Task: estimate the r2SCAN result for ordered Cs1.5K0.5S (P-4m2).
Answer: volume of the conventional unit cell 257.2 Å³ and number of atoms in the cell 6

Task: estimate the r²SCAN+U result for the cesium manganese vanadium fluoride CsMnVF6 (Imma).
Answer: cell volume V 598.7 Å³ and number of atoms in the cell 36

Q: What does r²SCAN+rVV10 give for the lead zirconium oxide Pb3ZrO5 (P21/c)?
A: The cell volume is 616.0 Å³ and the number of formula units Z is 4.

Q: What does r²SCAN+U+rVV10 give for Cs2MnF5 (Cmc21)?
A: The unit-cell volume (32 atoms) is 670.7 Å³ and the volume per atom is 20.96 Å³.